{"compound": "AgIn4LiSi2Sr2", "space_group": "#38", "method": "TM", "remark": "doubtful: it includes the strain energy of another functional's geometry", "heat of formation [eV atom⁻¹]": -0.33}
{"compound": "CsScTe2", "space_group": "#122", "method": "DFT-r2SCAN", "heat of formation [eV atom⁻¹]": -1.35}
{"compound": "AlMo4V5", "space_group": "#123", "method": "DFT-r2SCAN", "heat of formation [eV atom⁻¹]": -0.16}
{"compound": "ZrMoN", "space_group": "P4/nmm", "method": "DFT-PBEsol", "heat of formation [eV atom⁻¹]": -1.26}